{"formula": "trigonal InBNAs", "sg": "P3m1", "xc": "MACE-MPA-0 (machine-learned potential)", "volume of the conventional unit cell [Å³]": 62.38, "number of formula units Z": 1}